Simulation summary

| formula | space group | system | method | result |
|---|---|---|---|---|
| Rb3TeF | Pm-3m | +1% biaxial strain in the (001) plane | PET-OMAD-S (machine-learned potential) | frequency of the lowest Γ-point optical mode (negative values denote imaginary frequencies) 41.54 cm⁻¹ |
| CsRbLi2Te2 | P4mm | - | SG4 | frequency of the lowest Γ-point optical mode (negative values denote imaginary frequencies) 53.37 cm⁻¹; relative permittivity εr (electronic contribution, averaged over directions) 4.756; long-wavelength refractive index n∞ averaged over polarisation directions 2.181; refractive index difference ne − no -0.113 |
| NiAu2In | P4/mmm | - | DFT-PBEsol | frequency of the lowest Γ-point optical mode (negative values denote imaginary frequencies) 59.70 cm⁻¹; phonon-induced electrical resistivity parallel to the basal plane at room temperature 14.74 μΩ cm; c-axis ρe-ph at room temperature 20.44 μΩ cm; λe-ph 0.375; electronic mean free path ℓ at room temperature 6.142 nm |
| CdZnSi2As4 | I-4 | +2% biaxial strain in the (100) plane, other dimensions held | hybrid DFT (HSE06) | frequency of the lowest Γ-point optical mode (negative values denote imaginary frequencies) 66.54 cm⁻¹ |
| iron monosilicide | No. 221 | biaxially strained by +2% in the (111) plane | DFT (r2SCAN) | frequency of the lowest Γ-point optical mode (negative values denote imaginary frequencies) 289.3 cm⁻¹ |
| Cd4SeTe3 | No. 6 | - | bond-order (force field) | frequency of the lowest Γ-point optical mode (negative values denote imaginary frequencies) 49.83 cm⁻¹ |
| Cu2HgPbS4 | I-42m | on the lattice of Cu2HgGeS4 | DFT (r2SCAN) | frequency of the lowest Γ-point optical mode (negative values denote imaginary frequencies) 23.94 cm⁻¹ |
| RhPtW | No. 129 | - | DFT-PBEsol | frequency of the lowest Γ-point optical mode (negative values denote imaginary frequencies) 48.54 cm⁻¹ |